Tl4CaU3O12 (Im-3m, cubic) was studied in r2SCAN, where its U 5f orbital occupancy per atom equals 2.5, its centre of gravity of the occupied U 5f states with respect to the top of the valence band equals -2.08 eV, its O 2p orbital occupancy per atom equals 4.6 and its centre of gravity of the occupied O 2p states with respect to the top of the valence band equals -2.27 eV.